Calculated properties

| formula | space group | system | method | result |
|---|---|---|---|---|
| Al8Fe4Tb | I4/mmm, No. 139 | - | r2SCAN | real part of the relative permittivity at 633 nm 0.00; imaginary dielectric function ε2(633 nm) 18 |
| Ni9Sb2Si | P4/mmm, No. 123 | - | r2SCAN | theoretical band-gap energy 0.00 eV |
| NiPSe4 | C2/m, No. 12 | - | r²SCAN+rVV10 | ⟨ε2^inter⟩ (800–2500 nm) 15 |
| MgCd3Te4 | Pc | - | HSE06 | ΔHf -0.70 eV per atom |
| Co2MnSe6 | C2/m, No. 12 | two-dimensional crystal, 1 ML | HSE06 | theoretical band-gap energy 0.00 eV |
| 1T-NbTe2 | P-3m1, No. 164 | two-dimensional crystal, 1 ML | LDA | electron work function 4.86 eV |
| C16H14Cl2Mo2N6O5 | P-1 | - | r²SCAN+rVV10 | electron effective mass at 14° from c* 4.6 mₑ; electron effective mass me* (14° off the b-axis) 25 mₑ |
| 1T-Se2Ti | P-3m1, No. 164 | Re at the Ti position, 11.1% Re-doped | rVV10 | unit cell dimension a 3.541 Å; cell length c 6.136 Å; ⟨dNN⟩ (dopant site, 6-fold coordination) 2.584 Å; change in average atomic volume -1.042 % |
| inverse spinel Al2NiO4 | Imma, No. 74 | - | r²SCAN+U+rVV10 | shear elastic modulus 119 GPa; E-modulus 305 GPa |
| ordered AgTe0.5S0.5 | C2, No. 5 | - | r2SCAN | real part of the relative permittivity at 633 nm -2.1; imaginary dielectric function ε2(633 nm) 11 |
| Zn2MoO5 | Pnnm | - | r2SCAN | volume 14.7 A^3/atom |
| LiCaUF8 | I-4 | - | r²SCAN+U | splitting between the top valence band and the next same-spin band 1.82 eV; energy separation between the spin-up and spin-down valence-band maxima 1.89 eV |